First-principles data

At the PBEsol+DMFT level, Al₂Nb₃W (No. 123) shows an electronic heat capacity coefficient γ of 14.256 mJ/(mol K²). According to PBEsol+DMFT, AlLaPd (No. 62) (in the GdPdAl lattice) has an electronic heat capacity coefficient γ of 2.802 mJ/(mol K²). According to PBEsol+DMFT, B19 AuTi martensite (+1.5% (001) biaxial strain) has an electronic heat capacity coefficient γ of 16.320 mJ/(mol K²). At the PBEsol+DMFT level, a (100)-oriented surface of Co₂Rh (No. 129) (slab thickness = 5.2 Å) shows an electronic heat capacity coefficient γ of 75.75 mJ/(mol K²).